Formula, Space group, Functional, Remark, Result
monoclinic In4HgTe3, "P2/c, No. 13", PET-OMat-S (machine-learned potential), -, cell volume V 499.8 Å³; number of atoms in the cell 16
NiAs-type IrSn, "P63/mmc, No. 194", CHGNet 0.3.0 (machine-learned potential), -, cell volume 80.02 Å³; number of formula units Z 2; volume per atom 20.01 Å³
rhombohedral K3AuSe2, "R-3c, No. 167", r2SCAN+rVV10, -, "unit cell volume (hexagonal axes, Z = 6) 1223 Å³"
Mg2SiSe4, Fd-3m, PET-OMAD-S+D3(BJ) (machine-learned potential), -, volume of the unit cell (Z = 8) 1187 Å³
trigonal Fe6Sn2C, "P-3m1, No. 164", r2SCAN, -, unit-cell volume (Z = 1) 117.1 Å³
monoclinic Co2MnO5, "C2/c, No. 15", PBE+U, -, unit cell volume (Z = 4) 322.2 Å³
tetragonal ZnAc2O4, "I4/mmm, No. 139", r2SCAN, -, conventional cell volume (14 atoms) 208.7 Å³
monoclinic ordered ZnS0.25Se0.25Te0.5, "C2/m, No. 12", r2SCAN, -, cell volume V 328.1 Å³; number of atoms in the cell 16
monoclinic La2HfZrO7, "Cm, No. 8", r2SCAN+D3(BJ)-ATM, -, unit-cell volume (Z = 2) 396.3 Å³
tetragonal BaSrLaCa3, "I4/mmm, No. 139", PET-OMat-S (machine-learned potential), -, conventional cell volume 1107 Å³; number of formula units Z 4; volume per atom 46.13 Å³
orthorhombic Mn2FeSn3, "Cmmm, No. 65", PBEsol, -, volume of the conventional unit cell (Z = 2) 210.9 Å³
tetragonal Hf2NiSi2, "P4/mbm, No. 127", MACE-MPA-0 (machine-learned potential), -, unit-cell volume 156.3 Å³; number of atoms in the cell 10
monoclinic Ag8In3, "C2/m, No. 12", r2SCAN, -, cell volume V 406.5 Å³; number of formula units Z 2
cubic KTcO3, "Pm-3m, No. 221", r2SCAN, -, cell volume (5 atoms) 58.70 Å³; volume per atom 11.74 Å³
cubic aluminium monoselenide, "Fm-3m, No. 225", LDA, -, unit-cell volume (8 atoms) 154.8 Å³
CuSnO2, P4mm, LDA, -, cell volume V 54.62 Å³; number of atoms in the cell 4; volume per atom 13.66 Å³
monoclinic ordered Hf0.25Ti0.75O2, "C2/m, No. 12", PBE, -, volume of the conventional unit cell (24 atoms) 269.4 Å³; volume per atom 11.23 Å³
hexagonal CaNi2Zn3, "P6/mmm, No. 191", r2SCAN, -, unit cell volume (Z = 1) 92.28 Å³
monoclinic Sr2AcCu3O6, "C2/m, No. 12", r2SCAN+rVV10, -, unit cell volume (Z = 2) 325.0 Å³
rhombohedral In6AlAs6P, "R3m, No. 160", PBEsol, -, "unit-cell volume (hexagonal axes, 42 atoms) 1135 Å³"
tetragonal PdPtNi2GeSi, "P4mm, No. 99", r2SCAN, -, cell volume 78.30 Å³; number of formula units Z 1; volume per atom 13.05 Å³
rhombohedral ZrTaCSi, "R3m, No. 160", MACE-MPA-0 (machine-learned potential), -, unit-cell volume (hexagonal axes) 180.3 Å³; number of atoms in the cell 12
hexagonal Mn4SiC2As, "P-6m2, No. 187", HSEsol, not the ground state; doubtful, cell volume (8 atoms) 92.30 Å³
monoclinic ordered Sr2PBr0.5Cl0.5, "P2/m, No. 10", r2SCAN+rVV10, -, volume of the conventional unit cell 243.7 Å³; number of atoms in the cell 8
tetragonal Ba2ZrSnO6, "P4/mmm, No. 123", RPBE, -, unit-cell volume (10 atoms) 153.7 Å³
Pb3Hg5Se8, P3m1, PET-OMAD-S (machine-learned potential), -, volume of the unit cell (Z = 1) 512.6 Å³
Zr8Ga4CN3, P-3m1, r2SCAN, -, volume of the unit cell 261.3 Å³; number of formula units Z 1
monoclinic digallium trisulfide, "Cc, No. 9", optB86b-vdW, -, volume of the unit cell (20 atoms) 433.2 Å³
orthorhombic Sn3Si6C, "Imm2, No. 44", r2SCAN, -, volume of the conventional unit cell (20 atoms) 435.6 Å³
Mg7Zn8AlOF31, Cmm2, r2SCAN+rVV10, -, unit cell volume (96 atoms) 1054 Å³
A15 V3Sn, Pm-3n, r2SCAN+rVV10, -, unit cell volume (8 atoms) 119.2 Å³
rhombohedral LaPd2Au, "R-3m, No. 166", r2SCAN, -, "unit cell volume (hexagonal axes, Z = 3) 255.1 Å³"